crystal & space group & system & theory & remark & result \\
\hline
BaGaSb (barium gallium antimonide) & P3m1 & - & HSE06 & - & ρ 5.628 g/cm³; ⟨d$_{NN}$⟩ 2.993 angstrom; unit-cell parameter a 4.583 angstrom; cell length c 5.334 angstrom; mean nearest-neighbour (NN) distance of antimony for a coordination number of 3 2.846 angstrom \\
TiVWCo$_9$ intermetallic & R3m & -1.2% isotropic strain within the (11-20) plane & r2SCAN & - & density of states within about 0.4 eV of the Fermi energy 0.882 states/eV per atom; mean in-plane stress σ$_∥$ (positive = tensile) -6.660 GPa \\
Rb$_4$HClBr$_2$ & P2/m & - & optB88-vdW & doubtful & m$_h$* (harmonic average over directions) 4.243 m_e \\
Ca2Au3Zn4Al & P-4m2 & - & r2SCAN & - & shortest Au–Zn bond length 2.53 angstrom; shortest Zn–Al bond length 2.61 angstrom; shortest Ca–Zn bond length 3.18 angstrom \\
NbOFBr2 & C2 & - & r²SCAN+D3(BJ) & - & lowest zone-center optical phonon frequency (negative if imaginary) 46.70 cm⁻¹ \\
Y$_4$IrTe (yttrium iridium telluride) & Pnma & - & r2SCAN & - & B$_0$ 64 GPa \\
AgBO2 & I-42d & - & r2SCAN & - & lattice vibrational free energy at 50 K 86 meV atom⁻¹; lattice vibrational free energy at 100 K 84 meV atom⁻¹; lattice vibrational free energy at 200 K 75 meV atom⁻¹; lattice vibrational free energy at 298 K 60 meV atom⁻¹; lattice vibrational free energy at 600 K -19 meV atom⁻¹; lattice vibrational free energy at 1000 K -175 meV atom⁻¹ \\
M'-LuTaO$_4$ & - & Ta-site Ti & HSE06 & further charges may be stable & (1+/1-) level relative to the valence band maximum 1.06 eV; (1+/1-) level's depth below the conduction band minimum 4.69 eV; (1-/2-) level relative to the valence band maximum 5.07 eV; (1-/2-) level's depth below the conduction band minimum 0.68 eV \\
YRu2CP & Cmcm & - & r2SCAN & metallic, and in good metals electrons carry most of the heat & Pugh's ratio B/G 2.35; v$_l$ 6.47 km s⁻¹; transverse sound velocity 3.37 km s⁻¹; v$_m$ 3.77 km s⁻¹; Debye characteristic temperature 460 K; κ$_{ph}$,min 1.2 W/(m K) \\
BaAcTcN4 & P21/m & - & r2SCAN & - & cell volume per atom 19.3 A^3/atom \\
NaCrVCl$_6$ (sodium chromium vanadium chloride) & P-31c & - & r²SCAN+U shifted to the HSE06 gap & - & calculated absorption onset relative to the band gap 0.01 eV; direct-transition absorption onset at α = 10 × 10⁴ cm⁻¹ 2.04 eV; direct-transition absorption coefficient α(589 nm) 26 per μm; theoretical maximum power conversion efficiency of a 0.5 μm thick solar cell from direct absorption 8.8 % \\
melt-quenched amorphous Al-Zr-Ti-O (cation ratio Al:Zr:Ti = 75:20:5) & - & - & r²SCAN+rVV10 & a learned potential made the glass & average Born dynamical charge of aluminum 2.88 e; average Born dynamical charge of oxygen -2.04 e; average Born dynamical charge of titanium 4.16 e; average Born dynamical charge of zirconium 4.69 e \\
RbLuSe$_2$(11-20) deposited on hexagonal MoTe$_2$(0001), coincidence cell 2 & - & - & r²SCAN+rVV10 & - & interfacial work of separation 0.279 J/m2; minimum interfacial distance 3.62 angstrom; potential step due to the interface dipole -0.335 eV \\
TaMo$_2$O$_6$ (tantalum molybdenum oxide) & P4$_2$/mnm & - & HSE06 & - & total (electronic + ionic) dielectric constant 30.1 \\
CuSb$_2$F$_{12}$ & P-1 & - & r²SCAN+U+rVV10 & - & 3d orbital population per Cu atom (occupied states) 9.0; mean energy of the filled copper 3d states measured from the valence band edge -2.68 eV; 5s orbital population per Sb atom (occupied states) 0.6; mean energy of the filled antimony 5s states measured from the valence band edge -7.57 eV; 5p orbital population per Sb atom (occupied states) 0.8; mean energy of the filled antimony 5p states measured from the valence band edge -4.14 eV \\
CsIn(CO3)2 & R-3 & - & r2SCAN & - & formation enthalpy -1.73 eV per atom \\
wurtzite MgS & P63mc & - & r2SCAN & - & hydrostatic piezoelectric strain constant 1.3 pC/N; minimum principal converse piezoelectric coefficient d with the field along the polar axis -5.7 pC/N; maximum shear piezoelectric coefficient 16.2 pC/N; max. thickness-shear k² 9.6 %; figure of merit for sensing in a substrate-clamped film 8.8 GV/m \\
powellite (CaMoO$_4$) & - & Ca diffusing interstitially, ion charge: 2, path: the easiest & HSE06 on a learned potential's paths & - & migration energy 0.49 eV \\
C$_{18}$H$_{20}$N$_4$O$_8$ & P-1 & - & r²SCAN+rVV10 shifted to the HSE06 gap & - & index of refraction at 589 nm along a principal axis tilted 35° from b 1.52; n(589 nm) at 36° from the a axis 1.89; refractive index (589 nm, 45° from c) 1.97 \\
Cs2KAs & P63/mmc & - & r²SCAN+rVV10 & - & ω$_{max}$ 145 cm⁻¹; highest longitudinal-optic mode frequency at the Brillouin zone centre 145 cm⁻¹; mean phonon frequency 71 cm⁻¹; Debye temperature from the mean phonon frequency 136 K; largest phonon band gap 11 cm⁻¹; zero-point vibrational energy 13.2 meV atom⁻¹ \\
B$_2$CSe & I-42d & - & SevenNet-l3i5 (machine-learned potential) & without LO-TO splitting & ω$_{max}$(Γ) 870 cm⁻¹ \\
TaMn2 & Fd-3m & - & r2SCAN & - & Ta-site V$_{zz}$ 1.77 ×10²¹ V/m²; Ta quadrupolar asymmetry parameter η$_Q$ 0.00; magnitude of the Ta quadrupole coupling constant 135 MHz; frequency of the uppermost Ta NQR line 29.0 MHz; Mn-site V$_{zz}$ -1.52 ×10²¹ V/m²; Mn quadrupolar asymmetry parameter η$_Q$ 0.36 \\
LiMnSb (lithium manganese antimonide) & P4/nmm & - & AM05 & not the ground state & total magnetic moment per atom 1.30 μB per atom \\
La$_2$IrAu$_3$Ge$_4$ (lanthanum iridium gold germanide) & P4mm & - & PBEsol+SOC & - & superconducting T$_c$ for a Coulomb pseudopotential of 0.10 0.72 K; superconducting T$_c$ for a Coulomb pseudopotential of 0.16 0.15 K \\